Formula & Space group & Theory & Result \\
\hline
TaSeS & P3m1, No. 156 & r²SCAN+rVV10 & exfoliation energy normalised by in-plane area 23.8 meV/Å^2; E_exf 81 meV/atom; Fermi-level DOS of the isolated layer 0.51 per eV per atom; vacuum potential jump across the isolated layer 0.35 eV; monolayer thickness between outermost atomic centers 3.15 Å \\
GeSb (germanium antimonide) & R-3m, No. 166 & r²SCAN+rVV10 & exfoliation energy normalised by in-plane area 19.0 meV/Å^2; E_exf 68 meV/atom; single-layer ionization energy (IE) 5.10 eV \\
ThI2Cl2 & C2/m, No. 12 & r²SCAN+rVV10 & exfoliation energy normalised by in-plane area 10.8 meV/Å^2; E_exf 53 meV/atom; single-layer ionization energy (IE) 7.05 eV; χ (monolayer) 3.99 eV \\
VSe2 (vanadium(IV) selenide) & R3m, No. 160 & r²SCAN+rVV10 & exfoliation energy normalised by in-plane area 21.72 meV/Å^2 \\
VInI4 & C2/m, No. 12 & r²SCAN+U+rVV10 & exfoliation energy normalised by in-plane area 12.9 meV/Å^2; E_exf 68 meV/atom; Fermi-level DOS of the isolated layer 0.23 per eV per atom; valence–conduction band overlap in the monolayer 0.54 eV; work function of the layer 4.76 eV \\
NaOsOCl4 & C2/m & r²SCAN+rVV10 & exfoliation energy normalised by in-plane area 14.9 meV/Å^2; E_exf 53 meV/atom; single-layer ionization energy (IE) 6.91 eV \\
Pd2S3 & Pmmn, No. 59 & vdW-DF-cx & exfoliation energy normalised by in-plane area 19.8 meV/Å^2; single-layer E_vac − E_VBM (E_vac − E_F for a metal) 4.95 eV; areal magnetization of an isolated monolayer 0 μB per nm²; calculated offset of the lowest direct gap above the band gap E_g in a free-standing single layer 0.35 eV; calculated band gap shift of the free-standing single layer relative to the bulk 0.30 eV \\
PaHSeBr & R3m, No. 160 & r²SCAN+rVV10 & exfoliation energy normalised by in-plane area 18.4 meV/Å^2; E_exf 61 meV/atom; Fermi-level DOS of the isolated layer 0.45 per eV per atom; vacuum potential jump across the isolated layer 1.10 eV \\
TiSe3 (titanium triselenide) & P2_1/m, No. 11 & r²SCAN+D4 & exfoliation energy normalised by in-plane area 18.2 meV/Å^2; exfoliation energy per unit area without the van der Waals term 5.69 meV/Å^2 \\
Ta5Te2 & I4/mmm & r²SCAN+rVV10 & exfoliation energy normalised by in-plane area 33.0 meV/Å^2; E_exf 56 meV/atom; Fermi-level DOS of the isolated layer 0.57 per eV per atom; work function of the layer 3.84 eV; monolayer thickness between outermost atomic centers 9.21 Å \\
SnS & P-1 & r²SCAN+rVV10 & exfoliation energy normalised by in-plane area 29.3 meV/Å^2; E_exf 126 meV/atom; single-layer ionization energy (IE) 4.96 eV; χ (monolayer) 3.07 eV \\
NpSbBr6 & C2, No. 5 & r²SCAN+rVV10 & exfoliation energy normalised by in-plane area 10.5 meV/Å^2; E_exf 59 meV/atom; single-layer ionization energy (IE) 5.72 eV; χ (monolayer) 3.82 eV \\
AsTe2 & Pnma, No. 62 & r²SCAN+rVV10 & exfoliation energy normalised by in-plane area 29.2 meV/Å^2; E_exf 169 meV/atom; Fermi-level DOS of the isolated layer 0.34 per eV per atom; work function of the layer 4.45 eV; monolayer thickness between outermost atomic centers 3.33 Å \\